DFT (r2SCAN) gives the scandium osmium chloride Sc4OsCl4 (C2/c, #15) a shear modulus of 30.3 GPa, a Young's modulus of 76.5 GPa, a Poisson ratio of 0.26, a density of 4.30 g/cm³, a hydrostatic bulk modulus of 52.9 GPa and a universal anisotropy index of 0.78.
r2SCAN+rVV10 gives Yb(IO3)3·2H2O (P-1, #2) a shear modulus of 21.4 GPa, a Young's modulus of 53.1 GPa, a Poisson ratio of 0.24, a density of 5.30 g/cm³, a hydrostatic bulk modulus of 31.5 GPa and a universal anisotropy index of 1.1.
DFT (r2SCAN) predicts that the yttrium gallium silicide Y2GaSi (P21/m, #11) has a shear modulus of 62 GPa and a Young's modulus of 148 GPa.
DFT (r2SCAN) predicts that Sc3HfC2S2 (P3m1, #156) has a shear modulus of 107 GPa, a Young's modulus of 258 GPa, a Poisson ratio of 0.20, a density of 5.48 g/cm³, a hydrostatic bulk modulus of 145 GPa and a universal anisotropy index of 0.01.